Computed values

At the r²SCAN level, Ca8PdZn2 (space group C2/m) shows a modulus of the zinc nuclear quadrupole coupling e²Qq/h of 7.65 MHz and a position of the highest-frequency peak in the zinc NQR spectrum of 2.20 MHz.

At the r²SCAN level, Co3Ge2 (space group P-6m2, #187) shows a number of electrons in occupied 3d states per Co atom of 7.9, a mean energy of the filled cobalt 3d states measured from the Fermi level of -2.23 eV, a number of electrons in occupied 4s states per Ge atom of 1.5, a mean energy of the filled germanium 4s states measured from the Fermi level of -9.40 eV, a number of electrons in occupied 4p states per Ge atom of 3.0 and a mean energy of the filled germanium 4p states measured from the Fermi level of -4.09 eV.

At the r2SCAN+rVV10 shifted to the HSE06 gap level, Rb4Cl3F (space group Cmmm, #65) shows a refractive index in the long-wavelength limit of 1.53, an optical permittivity ε_opt of 2.34, a n(589 nm) of 1.54, a birefringence in the long-wavelength limit of 0.004, an optical birefringence at 589 nm of 0.004 and an Abbe value of 54.

According to GGA-PBEsol, Sc2GeSe (space group Pmmn, #59) has a DOS within ~0.4 eV of E_F of 0.271 states/eV per atom.